compound, symmetry, method, volume of the conventional unit cell (6 atoms) [Å³], volume per atom [Å³]
SbTe₅, P2/m, LDA, 187.9, 31.32